DFT results

Ce3PdPt2InSn2 [Amm2] by r2SCAN -> magnetic moment 0.00 μB/atom
Na3SbCo2O6(010) surface [#12], slab thickness = 9.1 Å by r2SCAN -> surface electron affinity 2.52 eV
Zn5HgSe3Te3 [#8], Bi dopant on a Te site (Bi(Te)) (site 2 of 3), 1 in every 9 substituted by r2SCAN -> lattice constant a 15.73 Å, lattice constant b 4.150 Å, lattice constant c 10.19 Å, mean distance from the doped site to its 4 nearest neighbours 2.666 Å, change in volume per atom 0.228 %
tolbachite (CuCl2) by r2SCAN+rVV10 -> mean on site force constant (Cu) 130 N/m, mean on site force constant (Cl) 90 N/m
Rb2CuHgBr6 [P21/c] by r2SCAN+U+rVV10 -> electrons per atom (filled shells, Br 4p) 5.6, band centre from the valence band top (filled shells, Br 4p) -1.75 eV
SnPbSSe [#160], +1.6% uniaxial strain parallel to [1-100] by HSE06 -> theoretical band gap 0.47 eV
AuIn3Ga3Ge2 [P-62m] by r2SCAN -> mean Bader charge (Au) -1.05 e, mean Bader charge (In) 0.45 e, mean Bader charge (Ga) 0.26 e, mean Bader charge (Ge) -0.55 e
Al2Mg2Te2Se3 [#164] by r2SCAN+rVV10 -> energy above hull 3 meV/atom, cohesive energy 3.73 eV/atom, density 4.22 g/cm³, formation energy with spin-orbit coupling -1.034 eV/atom
monoclinic ZrO2 [P21/c], Si on Zr's site next to Y on Zr's site by r2SCAN -> binding energy (positive if they attract) (Si_Zr(+1) + Y_Zr(-1) → Si_Zr–Y_Zr(0)) 0.57 eV, binding energy (positive if they attract) (Si_Zr(0) + Y_Zr(-1) → Si_Zr–Y_Zr(-1)) 0.39 eV
IrLa3Te2 [#70] by r2SCAN+rVV10 -> mean Bader charge (La) 1.53 e, mean Bader charge (Ir) -2.01 e, mean Bader charge (Te) -1.28 e
RhAl4Ge [I41/amd] by r2SCAN -> volume 17.5 Å³/atom
GaInMgTe4 [#82], conduction electrons by HSE06 + SOC -> highest power factor over relaxation time (300 K) 11 ×10¹⁰ W/(m K² s), highest power factor over relaxation time (600 K) 37 ×10¹⁰ W/(m K² s), highest power factor over relaxation time (900 K) 64 ×10¹⁰ W/(m K² s)
IrCoTlCl6 [#5] by HSE06 -> theoretical least direct gap 3.31 eV, theoretical band gap with spin-orbit coupling 3.03 eV
Cu3Pt5 [#166] by r2SCAN -> formation energy -0.17 eV/atom
Sc2SbAs [R-3m] by PBEsol -> volume 22.1 Å³/atom
MoCaO3 [#62] by r2SCAN+U (remark: without LO-TO splitting) -> highest zone-center phonon 782 cm-1
antifluorite SnMg2 by LDA -> density of states within about 0.2 eV of the Fermi level 0.073 states/eV per atom
ScGe2SbTe5 [#156], -2% (0001) biaxial strain by rev-vdW-DF2 -> theoretical band gap 0.31 eV
CuAgSr2As2 [#187] by HSE06 -> lowest optical phonon at the zone centre (negative if imaginary) 68.73 cm⁻¹
Ni7Lu3B2 [#194] by r2SCAN -> colour CIELAB (L*) 80, colour CIELAB (a*) 2, colour CIELAB (b*) 5, colour CIELAB (C*) 5
NaBrF2 [#194], -1% uniaxial strain parallel to [0001] by PBEsol -> lowest optical phonon at the zone centre (negative if imaginary) -34.94 cm⁻¹, mean electronic relative permittivity 2.442, long-wavelength refractive index (mean over directions) 1.563, birefringence (extraordinary less ordinary index) 0.257
AlTa3 [#63] by r2SCAN -> shear modulus 82.0 GPa, Young's modulus 215 GPa, Poisson ratio 0.31, density 13.6 g/cm³, hydrostatic bulk modulus 189 GPa, universal anisotropy index 0.48
CuPt-ordered InGaAs2 [R3m] by r2SCAN + SOC (remark: The undoped crystal's own electrons and holes change the coefficient by 10 μV/K or more up to 10¹⁸ per cm³ at 300 K, up to 10¹⁹ at 600 K and up to 10¹⁹ at 900 K, and the second set's often at heavier doping and lower temperature too. Those values, of which some even have their sign reversed, hang on the gap, and on giving electrons and holes the same relaxation time. r2SCAN usually makes a gap too narrow. HSE06 gives these bands a gap of 0.38 eV) -> undoped carriers of each sign (300 K) 1.2e+17 per cm³, undoped carriers of each sign (600 K) 1.1e+18 per cm³, undoped carriers of each sign (900 K) 3.7e+18 per cm³
CuPt4Ni5 [#12] by r2SCAN -> mean Bader basin volume (Ni) 10.2 Å³, mean Bader basin volume (Pt) 16.6 Å³, mean Bader basin volume (Cu) 10.2 Å³